DFT results

At the DFT (PBEsol) level, Ru2Ni2GeSi (P4mm, tetragonal) (remark: another spin order may be lower) shows a net magnetic moment of 1.37 μB/formula unit.
According to r²SCAN+rVV10, Rb2AuBi (P6_3/mmc, hexagonal) has a net magnetic moment of 0.00 μB/formula unit.
At the hybrid DFT (HSE06) level, MnGeO3 (Cmcm) (remark: not the ground state) shows a net magnetic moment of 5.0 μB/formula unit.
According to DFT (r2SCAN), MnCuAl2 (P4/mmm, tetragonal) has a net magnetic moment of 0.00 μB/formula unit.
At the DFT (r2SCAN) level, Ca2AuP2 (P4/mbm, tetragonal) shows a net magnetic moment of 0.00 μB/formula unit.
At the DFT (r2SCAN) level, Ag2HgCdF8 (F222) shows a net magnetic moment of 2.00 μB/formula unit.
According to r²SCAN+rVV10, Na3LuY2(P2S6)3 (P1) has a net magnetic moment of 0.00 μB/formula unit.
At the DFT (PBE) level, Ca6CoNiTi2O12 (R32) (remark: another spin order may be lower) shows a net magnetic moment of 5.00 μB/formula unit.